Simulation summary

Compound	Space group	System	Method	Result
AgCu2NbSe4	P-42m, no. 111	H at an interstitial site	r2SCAN+rVV10 with HSE06 band edges	zero-phonon line for electron capture in charge state +1 1.12 eV; d_FC (electron capture, initial charge state +1) 0.45 eV; peak emission energy E_em for electron capture at charge +1 (if radiative) 0.67 eV; full width at half maximum of the emission band at 300 K for electron capture at charge +1 0.37 eV
CaGaO(BO3)	Ccc2, no. 37	substitutional Li impurity at the Ca site	r2SCAN with HSE06 band edges	zero-phonon line for electron capture in charge state 0 3.84 eV; d_FC (electron capture, initial charge state 0) 1.32 eV; mean phonon energy ħω for electron capture at q = 0 87 meV; classical electron capture barrier for charge state 0 1.20 eV; peak emission energy E_em for electron capture at charge 0 (if radiative) 2.52 eV; full width at half maximum of the emission band at 300 K for electron capture at charge 0 0.83 eV